First-principles data

When NbSi2 on top of CdSe (000-1) is calculated with DFT (r2SCAN), the energy per unit interface area is 1.52 J/m².
When PbO2 (Fm-3m, No. 225) is calculated with DFT (PBEsol), the formation energy is -0.84 eV/atom. When PbO2 (tetragonal, P42/mnm) is measured, the formation enthalpy is -277 kJ/mol.
We ran DFT (r2SCAN) on Zr3Rh2Pd (P4/mmm) and found that its formation energy is -0.73 eV/atom.
When CuZn (110) bonded to polar orthorhombic hafnia-type HfO2 (210) is calculated with r2SCAN+rVV10 (remark: this method failed a lab check: a work of adhesion's change between two substrates), the ideal work of separation (W_sep) is 1.12 J/m², the W_adh (upper limit 2 × metal surface energy) is 1.12 J/m² and the contact angle (CA) is 108 degrees.
We ran r2SCAN shifted to the HSE06 gap on NbGa5La3O14 (C2, No. 5) and found that its calculated absorption edge offset above Eg is 0.35 eV, its energy at which direct absorption first reaches 10 per micrometre is 2.27 eV, its direct optical absorption coefficient α at λ = 589 nm is 0.00 per μm and its ideal solar cell efficiency for a 0.5 μm thick absorber with direct absorption only is 9.2 %.
When Zr4InS8 (R-3m, No. 166) is calculated with r2SCAN+rVV10, the incompressibility is 20 GPa.
When Zr8Pd3Au (P4/mmm) is calculated with DFT (r2SCAN), the CIELAB lightness is 82, the colour parameter a* is 2, the CIE 1976 b* coordinate is 1 and the CIELAB chroma C* is 2.
When a (110) slab of AuAgS4 (P2/c, No. 13) (S-terminated, with S beneath, from the bulk band edges) is calculated with hybrid DFT (HSE06), the surface IP is 5.89 eV.